{"formula": "MgZrNi2", "sg": "Fm-3m, cubic", "xc": "r2SCAN+rVV10", "unit cell volume [Å³]": 237.1, "number of formula units Z": 4}
{"formula": "Hf2ZrNbO8", "sg": "P-42m", "xc": "GGA-PBE", "unit-cell volume [Å³]": 134.3, "number of formula units Z": 1}
{"formula": "Hg2SnSiAs4", "sg": "I-42m, tetragonal", "xc": "HSE", "unit-cell volume [Å³]": 419.0, "number of formula units Z": 2}
{"formula": "Ta2MoWN4", "sg": "Amm2, orthorhombic", "xc": "r²SCAN", "cell volume V [Å³]": 167.2, "number of formula units Z": 2}